First-principles data

r2SCAN+U predicts that CaLaCr$_{2}$O$_{6}$ [Pmn2$_{1}$, #31] has an electron effective mass m$_{e}$* along the b direction of 1.3 mₑ, an electron effective mass along the c axis of 1.4 mₑ and an electron effective mass along [100] of 36 mₑ.
r2SCAN+U predicts that SrCeVO$_{4}$ [I4mm, #107] has a m$_{e}$* in the ab plane of 0.56 mₑ.
r2SCAN+U+rVV10 predicts that CsFe$_{2}$SnBr$_{8}$ [P1, #1] has an electron effective mass m$_{e}$* along the b direction of 6.9 mₑ.
r2SCAN+rVV10 predicts that Sr$_{6}$BiSb$_{2}$As [P2$_{1}$/c, #14] has a conduction-band effective mass at 8° from the c axis of 0.18 mₑ, an electron effective mass m$_{e}$* along the b direction of 0.20 mₑ and a m$_{e}$* at 8° from the (100) plane normal of 0.21 mₑ.